DFT results

formula	theory	remark	clamped-ion relative permittivity	total static dielectric constant
a-(SnO2)0.76(WO3)0.198(In2O3)0.042	r2SCAN+rVV10	a learned potential made the glass	4.02	12.8
amorphous Al27.7Si14.9O29.9N27.6	r2SCAN+rVV10	a learned potential made the glass	3.41	9.55
a-(ZrO2)0.521(HfO2)0.438(La2O3)0.042	r2SCAN+rVV10	a learned potential made the glass	4.52	24.3
a-(Ta2O5)0.585(ZrO2)0.374(Nb2O5)0.041	r2SCAN+rVV10	a learned potential made the glass	4.31	19.3
a-(HfO2)0.583(SiO2)0.274(Y2O3)0.109(La2O3)0.034	r2SCAN+rVV10	a learned potential made the glass	3.78	16.2
amorphous Hf48Al40Zr12 oxide	r2SCAN+rVV10	a learned potential made the glass	3.91	17.2
a-(Al2O3)0.65(La2O3)0.35	r2SCAN+rVV10	a learned potential made the glass	3.41	16.5
a-As16P5Se79	r2SCAN+rVV10	a learned potential made the glass	7.70	11.8
a-(SiO2)0.667(Na2O)0.233(K2O)0.1	r2SCAN+rVV10	a learned potential made the glass; the cells have voids	2.24	6.22
amorphous Si41Al30La29 oxynitride with 32% N	r2SCAN+rVV10	a learned potential made the glass	3.62	13.5
amorphous SiO2-Al2O3-La2O3 (molar ratio 57.1:25.7:17.1)	r2SCAN+rVV10	a learned potential made the glass	2.90	10.4
a-(Al2O3)0.418(SiO2)0.468(SrO)0.113	r2SCAN+rVV10	a learned potential made the glass	2.61	7.79